DFT results

Task: estimate the r²SCAN result for a (110)-oriented surface of cubic Cu7Si (Fm-3m) (Cu3Si termination above 4 Cu and, on the other side, 4 Cu termination above Cu3Si).
Answer: γ_avg 1.72 J/m² and average isotropic surface stress (positive = tensile) 1.4 N/m

Q: What does r2SCAN+rVV10 give for a (10-11)-oriented surface of rhombohedral Rb4CaBr6 (R-3c) (Br termination above 2 Rb and, on the other side, Rb termination above Br)?
A: The γ_avg is 0.28 J/m², the height of occupied surface states above the valence-band maximum (VBM) is 0.31 eV and the average isotropic surface stress (positive = tensile) is 0.0 N/m.

Q: What does r²SCAN give for a (110)-oriented surface of tetragonal Ti5NbSb2 (P-4m2) (2 Sb termination above 2 Ti and, on the other side, 2 Ti termination above TiNb)?
A: The γ_avg is 1.66 J/m² and the average isotropic surface stress (positive = tensile) is 2.2 N/m.

Task: estimate the r²SCAN result for a (101)-oriented surface of tetragonal HfNiCuSi2 (I-4m2) (Hf termination above Ni and, on the other side, Cu termination above Si).
Answer: γ_avg 2.17 J/m² and average isotropic surface stress (positive = tensile) 1.2 N/m

Task: estimate the r²SCAN result for a (110)-oriented surface of cubic ScRh3 (Pm-3m) (ScRh termination above 2 Rh and, on the other side, 2 Rh termination above ScRh).
Answer: γ_avg 2.25 J/m² and average isotropic surface stress (positive = tensile) 1.7 N/m

Q: What does r²SCAN give for the (0001) surface of Ti2TlC (P63/mmc) (ending in Ti over C and, on the other side, ending in Tl over Ti)?
A: The γ_avg is 1.83 J/m² and the average isotropic surface stress (positive = tensile) is 1.8 N/m.

Q: What does r²SCAN give for a (0001)-oriented surface of rhombohedral HfRh4Al3 (R-3m) (a half layer of Rh termination above Al, Rh, Al, Rh and Hf and, on the other side, a half layer of Rh termination above Al, Rh and Hf)?
A: The γ_avg is 2.05 J/m² and the average isotropic surface stress (positive = tensile) is 1.4 N/m.

Q: What does r²SCAN give for a (10-10)-oriented surface of trigonal Sr3Fe2RuO9 (P-3m1) (a half layer of O termination above SrFeO)?
A: The γ_avg is 1.00 J/m² and the average isotropic surface stress (positive = tensile) is 0.5 N/m.

Task: estimate the r²SCAN result for the (001) surface of Hf7ZrO16 (I-4m2) (ending in 4 O over Hf3Zr and, on the other side, ending in 4 O over 4 Hf).
Answer: γ_avg 1.45 J/m², height of occupied surface states above the valence-band maximum (VBM) 0.74 eV, unoccupied surface-state depth (E_c − E_ss) 0.25 eV and average isotropic surface stress (positive = tensile) 2.6 N/m

Q: What does r2SCAN+rVV10 give for the (110) surface of Cd4Te2SeS (I-42m) (ending in Cd2Te2 over Cd2SeS and, on the other side, ending in Cd2SeS over Cd2Te2)?
A: The γ_avg is 0.41 J/m² and the average isotropic surface stress (positive = tensile) is 0.3 N/m.

Task: estimate the r²SCAN result for the (010) surface of Na2MgCl4 (Pbam) (ending in Na over Cl and, on the other side, ending in Cl over Mg).
Answer: γ_avg 0.28 J/m², height of occupied surface states above the valence-band maximum (VBM) 0.61 eV and average isotropic surface stress (positive = tensile) 0.2 N/m

Task: estimate the r²SCAN result for a (10-12)-oriented surface of hexagonal MgAu2Ga (P63/mmc) (MgAu termination above 2 Ga and, on the other side, 2 Au termination above MgAu).
Answer: γ_avg 0.97 J/m² and average isotropic surface stress (positive = tensile) 1.0 N/m